Calculated properties

At the r²SCAN with HSE06 band edges level, a nitrogen-on-boron antisite in Mg₃BN₃ [P4/mmm] (under the most favorable growth conditions for the defect) (remark: further charges may be stable) shows a defect formation energy at the valence band maximum (q = 0) of 3.49 eV, a defect formation energy at the valence band maximum (q = -1) of 4.58 eV and a defect formation energy at the valence band maximum (q = -2) of 5.67 eV.
At the r2SCAN level, Zr₂CoAl₃ [P6₃/mmc] shows a ħω_p of 2.77 eV, a v_F,rms of 3.54 ×10⁵ m/s, an electrical resistivity times electron MFP of 24.0 ×10⁻¹⁶ Ω m², a smallest principal plasma frequency of 2.56 eV, an ω_p,max of 3.14 eV and a ρλ along the most favorable axis of 20.8 ×10⁻¹⁶ Ω m².
At the r²SCAN+rVV10 with HSE06 band edges level, a substitutional indium impurity at the cadmium site in Cd₃ZnSe₄ [P4̄3m] shows a (+/0) charge transition level above the VBM of 1.68 eV and a (+/0) charge transition level below the CBM of 0.02 eV.
According to r2SCAN, the 151Eu Mössbauer spectrum of EuMo6S8 [P-1] has a chemical isomer shift of europium with respect to EuF₃ of -9.7 mm/s, an eQV_zz(Eu) of -18.94 mm/s, a main component V_zz of the EFG tensor at Eu of -15.1 ×10²¹ V/m² and a η of the EFG at Eu of 0.03.
At the r2SCAN level, ScZrNiCu [Amm2] (remark: elastically unstable) shows an elastic tensor component C11 of 170 GPa, an elastic tensor component C12 of 102 GPa, an elastic tensor component C13 of 101 GPa, an elastic tensor component C22 of 148 GPa, an elastic tensor component C23 of 77.1 GPa and an elastic tensor component C33 of 179 GPa.
At the r²SCAN+SOC level, the (001) surface of EuMoO₄ [I4₁/a] (t_film = 5.8 Å) shows a magnetization M of 1.16 Bohr magnetons per atom.
According to r2SCAN, Mg₃Ga₂O₆ [Pmma] (spin polarization neglected) has a volumetric mass density of 4.71 g cm⁻³ and a cohesive energy (E_coh) of 5.10 eV/atom.
According to r²SCAN+rVV10, MnRhAsO [P4/nmm] has a formation energy from the elements of -1.12 eV/atom.
According to r2SCAN, Ca₃AgAu₄ [P4/mmm] has a bulk resistivity times mean free path along the axis where the product is largest of 15.1 ×10⁻¹⁶ Ω m².
At the HSE06 level, ZnO shows a magnetization M of 0.00 Bohr magnetons per atom. In experiments on ZnO (P63mc), the saturation moment per atom is 0.0045 μB (298 K, defect-induced, 480 nm sputtered oxygen-tuned film; thicker films diamagnetic, SQUID magnetometry).
At the r²SCAN+rVV10 level, TlTaO₃ [P3̄1c] shows a number of electrons in occupied 6s states per Tl atom of 1.7, a DOS-weighted average of E − E_VBM over occupied Tl 6s states of -3.63 eV, a number of electrons in occupied 6p states per Tl atom of 0.6, a DOS-weighted average of E − E_VBM over occupied Tl 6p states of -3.71 eV, a number of electrons in occupied 5d states per Ta atom of 2.3 and a DOS-weighted average of E − E_VBM over occupied Ta 5d states of -4.93 eV.
According to r²SCAN with HSE06 band edges, As on In's site in InAl3As4 [P-43m] has a zero-phonon line for electron capture in charge state +1 of 1.13 eV, a Franck–Condon shift for electron capture at charge +1 of 0.17 eV, an avg. phonon energy (e⁻ capture at q = +1) of 30 meV, a lower limit on the Huang–Rhys factor for electron capture by a center of charge +1 of 5.7, a classical electron capture barrier for charge state +1 of 1.34 eV and an emission peak energy for radiative electron capture in charge state +1 of 0.96 eV.